r2SCAN run on Hf2Ru3Al [P4/mmm] finished: G = 103 GPa, elastic modulus (E) = 266 GPa, Poisson's ratio = 0.29, crystal density = 12.1 g/cm³, incompressibility K = 212 GPa, A_U = 0.35
r2SCAN run on Ca2ScTaO6 [P21/c] finished: G = 98.1 GPa, elastic modulus (E) = 247 GPa, Poisson's ratio = 0.26, crystal density = 5.48 g/cm³, incompressibility K = 169 GPa, A_U = 0.05